TaMnPd6 (P4/mmm), at 15 GPa by r2SCAN-L → total magnetic moment per atom 0.56 μ_B/atom
MnAg3S4 (I-42m) by TM → total magnetic moment per atom 0.25 μ_B/atom